Computed values

r²SCAN+rVV10 predicts that Cs2UO2Br4 (P21/c) has a rms displacement along one axis at 0 K (Cs) of 0.052 Å, a rms displacement along one axis at 0 K (U) of 0.037 Å, a rms displacement along one axis at 0 K (O) of 0.072 Å and a rms displacement along one axis at 0 K (Br) of 0.058 Å.
PBEsol gives Ga4GeO4 (Cmc2_1) a hole mass (harmonic mean over directions) of 2.425 m_e.
r²SCAN+rVV10 predicts that Ni3Fe3Sb4 (Cm) has a density of 8.36 g/cm³, an energy above competing phases of 23 meV/atom, a cohesive energy of 4.22 eV/atom and a states at Fermi level of 0.50 per eV per atom.
r²SCAN + SOC gives free carriers (electrons) in TaY3O7 (P-1) a Seebeck coefficient at 600 K (doping 1e+18 per cm³) of -713 μV/K, a Seebeck coefficient at 600 K (doping 1e+19 per cm³) of -515 μV/K, a Seebeck coefficient at 600 K (doping 1e+20 per cm³) of -317 μV/K and a Seebeck coefficient at 600 K (doping 1e+21 per cm³) of -126 μV/K.
r²SCAN+rVV10 gives metaboric acid (P2_1/c) a shear modulus of 26 GPa and a Young's modulus of 61 GPa.
PBEsol predicts that neutral interstitial silicon (Si_i) in GaRh3La2Si4 (P-4m2) (30-atom host supercell, chemical potentials taken from the elemental phases) has a defect formation energy of 1.44 eV.
PET-OMat-S (machine-learned potential) gives BaPt2As (I-42d) an energy of formation of -0.76 eV/atom.
HSE06 gives zinc germanium diarsenide (R3m) a calculated band gap of 0.00 eV. In the lab, ZnGeAs2 (chalcopyrite, I-42d) shows a band gap of 1.15 eV (300 K).
r2SCAN predicts that Na7O2(PO4) (Ibam) has an energy above hull of 43 meV/atom, a cohesive energy of 3.89 eV/atom and a density of 2.48 g/cm³.
r2SCAN predicts that Sn2Pd2Mg (Pmmn) has a colour CIELAB (L*) of 83, a colour CIELAB (a*) of -2, a colour CIELAB (b*) of 11 and a colour CIELAB (C*) of 11.
r²SCAN+rVV10 with HSE06 band edges predicts that the hydrogen interstitial (H_i) in Na3SiSe4 (P2_1/c) (in the growth limit that most favours this defect) has a formation energy with Fermi level in mid gap of 0.80 eV.
HSE06 predicts that ZrInRa2O6 (Fm-3m) has a calculated gap of one spin of 6.21 eV.
r2SCAN predicts that SnRh6Mo (P4/mmm) (-1% biaxial strain parallel to (001)) has a lattice constant a of 3.835 Å, a lattice constant c of 7.866 Å, a density of 11.94 g/cm³, a mean distance to the nearest neighbour of 2.683 Å, a shortest distance from Mo to its first shell of neighbours of 2.673 Å and a longest distance from Mo to its first shell of neighbours of 2.712 Å.
r2SCAN predicts that MoWY2C3 (Cm) has a states at Fermi level with spin-orbit coupling of 0.37 per eV per atom.
r²SCAN+U gives MoKFr2F6 (Fm-3m) an energy above hull of 0.0 meV/atom, a density of 5.74 g/cm³ and a formation energy with spin-orbit coupling of -3.004 eV/atom.
r2SCAN predicts that InZnLiCl6 (P-31c) has a calculated least direct gap of 4.18 eV.